RbTlBr₃ (space group P2₁/c)
functional: r2SCAN+rVV10
unit cell volume: 720.0 Å³
number of formula units Z: 4

Y₂ScZn₃ (space group P4/mmm)
functional: BEEF-vdW
unit cell volume (Z = 1): 130.1 Å³

La2AuZn (space group P4/mmm)
functional: PET-OMat-S (machine-learned potential)
unit cell volume (Z = 1): 107.2 Å³

KNi₂Se₂ (space group I4/mmm)
functional: PBEsol
unit cell volume: 192.4 Å³
number of atoms in the cell: 10

SrAgBi (space group P6̄m2)
functional: HSE06
unit cell volume: 94.15 Å³
number of formula units Z: 1
volume per atom: 31.38 Å³

BaPdPuO₆ (space group P3̄1c)
functional: r2SCAN
unit cell volume (18 atoms): 291.2 Å³

ZrMnPt2 (space group Fm-3m)
functional: r2SCAN
unit cell volume (16 atoms): 272.8 Å³
volume per atom: 17.05 Å³

Mg₂HfZrNi₄ (space group Cmmm)
functional: PET-OMat-S (machine-learned potential)
unit cell volume: 243.0 Å³
number of formula units Z: 2
volume per atom: 15.19 Å³

Zr₅ZnBi₃ (space group P6₃/mcm)
functional: r2SCAN
unit cell volume: 398.2 Å³
number of formula units Z: 2

Sc₂InN₃ (space group I4/mmm)
functional: PET-OMat-S (machine-learned potential)
unit cell volume (12 atoms): 144.7 Å³

HoSiS3 (space group R-3)
functional: r2SCAN+rVV10
unit cell volume (hexagonal axes): 697.8 Å³
number of formula units Z: 6

MoPt (space group Pmma)
functional: PBE
unit cell volume (Z = 2): 61.28 Å³

CsBe₆Si₉P₁₅ (space group Cm)
functional: r2SCAN+rVV10
unit cell volume (124 atoms): 2252 Å³

HgCd₂Se₃ (space group Cc)
functional: BEEF-vdW
unit cell volume: 744.6 Å³
number of formula units Z: 4

DyScRu₂Os₂Si₂C₂ (space group Amm2)
functional: r2SCAN
unit cell volume (20 atoms): 292.8 Å³

InAlPSb (space group P3m1)
functional: PBE0-1/3
unit cell volume: 108.0 Å³
number of formula units Z: 1
volume per atom: 27.01 Å³

ScAgHfS₄ (space group Imma)
functional: HSE06
unit cell volume (Z = 4): 614.0 Å³

PbVO₂Se (space group P4/mmm)
functional: PET-OMat-S (machine-learned potential)
unit cell volume: 82.93 Å³
number of formula units Z: 1

Hf2SiN4 (space group Fd-3m)
functional: r2SCAN
unit cell volume: 641.6 Å³
number of atoms in the cell: 56

MnCo₅Sb (space group P4/mmm)
functional: PBEsol
unit cell volume (7 atoms): 84.85 Å³

Ru2FeAl (space group Fm-3m)
functional: LDA
remark: not the ground state
unit cell volume: 199.8 Å³
number of formula units Z: 4

MoWS₂Se₂ (space group P6̄m2)
functional: rev-vdW-DF2
unit cell volume: 116.1 Å³
number of formula units Z: 1
volume per atom: 19.36 Å³

Co₃Bi₂P₂ (space group C2/m)
functional: PBE
unit cell volume (28 atoms): 494.4 Å³

Rb₃LaBi₂ (space group Ibam)
functional: r2SCAN+rVV10
unit cell volume (24 atoms): 1202 Å³

PdGeS₄ (space group C2/m)
functional: optB86b-vdW
unit cell volume (Z = 2): 229.0 Å³

TiMo2 (space group Fmmm)
functional: PBE
unit cell volume (Z = 4): 191.0 Å³

LaRhSb (space group P63/mmc)
functional: r2SCAN
unit cell volume: 150.7 Å³
number of formula units Z: 2

Y₄Ni₃Ge (space group Pmm2)
functional: r2SCAN
unit cell volume: 167.4 Å³
number of atoms in the cell: 8
volume per atom: 20.93 Å³

NaFeS₂ (space group C2/c)
functional: r2SCAN
unit cell volume: 347.4 Å³
number of atoms in the cell: 16

Li₃Zn (space group Fm3̄m)
functional: SCAN
unit cell volume (Z = 4): 259.9 Å³

HfPt₂Si₂ (space group I4/mmm)
functional: LDA
unit cell volume: 154.7 Å³
number of atoms in the cell: 10
volume per atom: 15.47 Å³

body-centered cubic Au
functional: r2SCAN+rVV10
unit cell volume (2 atoms): 34.89 Å³
volume per atom: 17.45 Å³